First-principles data

Compound  Space group  System  Method  Remark  Result
m-ZrO2  -  Ca–Cl defect pair (Ca(Zr)–Cl(O))  DFT-HSE06  the host may rearrange around Ca_Zr–Cl_O(+3); Ca_Zr–Cl_O(+3) may not be converged; the host may rearrange around Ca_Zr(0); the host may rearrange around Cl_O(+3)  binding energy (> 0 is attractive) for (Ca(Zr)–Cl(O))⁺³ formed from Ca(Zr)⁰ + Cl(O)⁺³ 0.87 eV
4H-SiC  -  C–P defect pair (C(Si)–P(Si))  DFT-HSE06  -  binding energy (> 0 is attractive) for (C(Si)–P(Si))⁺¹ formed from C(Si)⁰ + P(Si)⁺¹ -0.01 eV; binding energy (> 0 is attractive) for (C(Si)–P(Si))⁻¹ formed from C(Si)⁰ + P(Si)⁺¹ + 2 e⁻ 0.33 eV
alpha-SnO  -  K–N defect pair (K(Sn)–N(O))  DFT-r2SCAN  -  binding energy (> 0 is attractive) for (K(Sn)–N(O))⁻² formed from K(Sn)⁻¹ + N(O)⁻¹ -0.83 eV
orthorhombic Si2N2O  Cmc2_1, no. 36  O–O defect pair (O(N)–O(N))  DFT-HSE06  the host may rearrange around O_N–O_N(-1)  binding energy (> 0 is attractive) for (O(N)–O(N))⁻¹ formed from O(N)⁻¹ + O(N)⁰ 1.47 eV
ZB GaAs  -  Be–vacancy defect pair (Be(Ga)–V(As))  DFT-HSE06  v_As can rearrange into a lower defect  binding energy (> 0 is attractive) for (Be(Ga)–V(As))⁺² formed from Be(Ga)⁻¹ + V(As)⁺³ 1.06 eV; binding energy (> 0 is attractive) for (Be(Ga)–V(As))⁰ formed from Be(Ga)⁻¹ + V(As)⁺¹ 0.56 eV
α-quartz SiO2  -  S–Cu defect pair (S(O)–Cu(i))  DFT-HSE06  the host may rearrange around S_O–Cu_i(-1); the host may rearrange around Cu_i(-1)  binding energy (> 0 is attractive) for Fermi level at the conduction band minimum 0.62 eV
MgO  Fm-3m  B on Mg's site next to a vacancy of O  DFT-r2SCAN  B_Mg–v_O can rearrange into a lower defect  binding energy (> 0 is attractive) for (B(Mg)–V(O))⁺³ formed from B(Mg)⁺¹ + V(O)⁺² 0.46 eV; binding energy (> 0 is attractive) for (B(Mg)–V(O))⁺² formed from B(Mg)⁺¹ + V(O)⁺¹ 0.30 eV; binding energy (> 0 is attractive) for (B(Mg)–V(O))⁺¹ formed from B(Mg)⁺¹ + V(O)⁰ 0.42 eV; binding energy (> 0 is attractive) for (B(Mg)–V(O))⁰ formed from B(Mg)⁰ + V(O)⁰ 0.74 eV; binding energy (> 0 is attractive) for (B(Mg)–V(O))⁻¹ formed from B(Mg)⁻¹ + V(O)⁰ 1.29 eV
wurtzite ZnO  P63mc  Ag on Zn's site next to Li on Zn's site  DFT-r2SCAN  Li_Zn probably holds its hole too weakly here  binding energy (> 0 is attractive) for (Ag(Zn)–Li(Zn))⁰ formed from Ag(Zn)⁺¹ + Li(Zn)⁻¹ 0.40 eV; binding energy (> 0 is attractive) for (Ag(Zn)–Li(Zn))⁻¹ formed from Ag(Zn)⁰ + Li(Zn)⁻¹ 0.14 eV; binding energy (> 0 is attractive) for (Ag(Zn)–Li(Zn))⁻² formed from Ag(Zn)⁻¹ + Li(Zn)⁻¹ -0.41 eV
monoclinic HfO2  -  Sn–Cu defect pair (Sn(Hf)–Cu(i))  DFT-HSE06  some electrons of Sn_Hf–Cu_i(-3) may be the host's own; the host may rearrange around Sn_Hf–Cu_i(-3)  binding energy (> 0 is attractive) for Fermi level at the conduction band minimum 0.19 eV
wurtzite AlN  P63mc  Ga on Al's site next to Si on Al's site  DFT-r2SCAN  -  binding energy (> 0 is attractive) for (Ga(Al)–Si(Al))⁺¹ formed from Ga(Al)⁰ + Si(Al)⁺¹ 0.03 eV; binding energy (> 0 is attractive) for (Ga(Al)–Si(Al))⁻¹ formed from Ga(Al)⁰ + Si(Al)⁻¹ 0.28 eV
quartz-type GeO2  -  vacancy–H defect pair (V(O)–H(i))  DFT-HSE06  v_O–H_i(+3) may not be converged  binding energy (> 0 is attractive) for (V(O)–H(i))⁺³ formed from V(O)⁺² + H(i)⁺¹ -0.78 eV
ordered Hf0.5Zr0.5O2  Pc, no. 7  W–vacancy defect pair (W(Hf)–V(Zr)), ordered alloy structure  PBE0  some electrons of W_Hf–v_Zr(-7) may be the host's own; W_Hf–v_Zr(-7) may not be converged; some electrons of W_Hf(-3) may be the host's own; v_Zr can rearrange into a lower defect; a level of W_Hf–v_Zr may be missing  binding energy (> 0 is attractive) for (W(Hf)–V(Zr))⁻⁷ formed from W(Hf)⁻³ + V(Zr)⁻⁴ -1.19 eV
α-Al2O3  R-3c  Ge on Al's site next to Hf on Al's site  PBE0  -  binding energy (> 0 is attractive) for (Ge(Al)–Hf(Al))⁺² formed from Ge(Al)⁺¹ + Hf(Al)⁺¹ -0.38 eV; binding energy (> 0 is attractive) for (Ge(Al)–Hf(Al))⁰ formed from Ge(Al)⁻¹ + Hf(Al)⁺¹ 1.40 eV; binding energy (> 0 is attractive) for (Ge(Al)–Hf(Al))⁻¹ formed from Ge(Al)⁻¹ + Hf(Al)⁰ 1.42 eV; binding energy (> 0 is attractive) for (Ge(Al)–Hf(Al))⁻² formed from Ge(Al)⁻¹ + Hf(Al)⁻¹ 1.93 eV
cubic Cu2O  Pn-3m, no. 224  Na–H defect pair (Na(Cu)–H(i))  DFT-HSE06  -  binding energy (> 0 is attractive) for Fermi level at the valence band maximum 0.48 eV; binding energy (> 0 is attractive) for Fermi level in the middle of the gap 0.17 eV; binding energy (> 0 is attractive) for neutral defects 0.15 eV
bixbyite In2O3  Ia-3  Mg on In's site next to Si on In's site  DFT-r2SCAN  the host may rearrange around Mg_In–Si_In(+2); the host may rearrange around Mg_In(+1)  binding energy (> 0 is attractive) for (Mg(In)–Si(In))⁺² formed from Mg(In)⁺¹ + Si(In)⁺¹ 0.40 eV
CuAu-I ordered In0.5Ga0.5As  P-4m2, no. 115  S–S defect pair (S(As)–S(As)), ordered alloy structure  DFT-HSE06  -  binding energy (> 0 is attractive) for (S(As)–S(As))⁺² formed from S(As)⁺¹ + S(As)⁺¹ -0.24 eV